DFT results

* Mg2ZnSeS2 (Cmc2_1, no. 36), positive charge carriers (holes): HSE06 + SOC maximum S²σ/τ at room temperature 7.7 ×10¹⁰ W/(m K² s), maximum S²σ/τ at 600 K 21 ×10¹⁰ W/(m K² s), maximum S²σ/τ at 900 K 33 ×10¹⁰ W/(m K² s)
* I4/mmm Hf3Te2(001) on Fm-3m ZrO2(111): r²SCAN+rVV10 smallest cross-interface atomic separation 3.16 angstrom, potential step due to the interface dipole -0.0673 eV
* Cs2Cu2ZrSe4 (C222, no. 21): r²SCAN+rVV10 E_hull 13 meV/atom, E_coh 4.13 eV atom⁻¹, ρ 5.26 g/cm³
* InGaO3 (Cmc2_1, no. 36): r2SCAN computed Eg 2.24 eV; vs measured: InGaO3 (β-Ga2O3 type, C2/m): band gap = 3.3 eV (approximate)
* FeTaTe5 (Cmcm, no. 63): r²SCAN+rVV10 DOS at the Fermi level 0.36 per eV per atom
* Mg10Ni3O16 (Pmmn): HSE06 total magnetic moment per atom 0.00 μB per atom
* ZnCdSe (Zn content 6.25%)/HgMgSe (Hg content 31.25%) heterojunction, strained to Zn0.375Cd0.625Se (001): HSE06 + SOC electron barrier from Zn0.0625Cd0.9375Se into Hg0.3125Mg0.6875Se 0.264 eV, hole barrier from Zn0.0625Cd0.9375Se into Hg0.3125Mg0.6875Se 0.269 eV, computed bandgap of Zn0.0625Cd0.9375Se 1.38 eV, computed bandgap of Hg0.3125Mg0.6875Se 1.91 eV
* Sn4PbCdSe6 (C2/m, no. 12): r2SCAN (remark: doubtful) harmonic mean of the directional hole effective masses 0.233 m₀
* ScV3O4Cl4 (Fmm2, no. 42): rVV10 volume per atom 17.0 Å^3/atom
* Sr12Zn2Co6O25 (C2/m): HSE06 maximum absolute local magnetic moment on Co (atomic-sphere integration) 2.92 μB, maximum absolute local magnetic moment on O (atomic-sphere integration) 0.34 μB
* Ge4Se3Te (Pm): rev-vdW-DF2 cell length a 4.453 angstrom, unit cell dimension b 3.971 angstrom, c lattice constant 11.18 angstrom, ρ 5.504 g/cm³, average nearest-neighbor distance ⟨dNN⟩ 2.606 angstrom, cell angle beta (conventional cell) 90.29 degrees
* CaPtTeO6 (P312, no. 149): r2SCAN CBM effective mass 2.90 m₀
* CaAgAuSi2 (I-4m2): r2SCAN G-modulus 44.8 GPa, Young's modulus E 116 GPa, Poisson's ratio ν 0.30, ρ 7.06 g/cm³, hydrostatic bulk modulus 94.8 GPa, Ranganathan–Ostoja-Starzewski anisotropy index 0.29
* PtPdTe3S (P3m1, no. 156), nanosheet, layer count 2: rev-vdW-DF2 cleavage energy Ecl 0.85 J/m²
* Ba2RhTeO6 (R-3m, no. 166), positive charge carriers (holes): HSE06 + SOC peak relaxation-time-normalized power factor at room temperature with S at least 100 μV K⁻¹ in absolute value 4.9 ×10¹⁰ W/(m K² s), peak relaxation-time-normalized power factor at 600 K with S at least 100 μV K⁻¹ in absolute value 9.3 ×10¹⁰ W/(m K² s)
* Ca2NiIrZn (Imm2, no. 44): r2SCAN Ca 3d projected DOS at the Fermi level (states/eV per Ca atom) 0.19, Ni 3d projected DOS at the Fermi level (states/eV per Ni atom) 0.44, Ir 5d projected DOS at the Fermi level (states/eV per Ir atom) 0.40, Zn 3d projected DOS at the Fermi level (states/eV per Zn atom) 0.012